CoGaBrCl4 (P-1) was studied in r2SCAN+U+rVV10, where its valence-band separation Ev1 − Ev2 within the VBM spin channel equals 0.18 eV.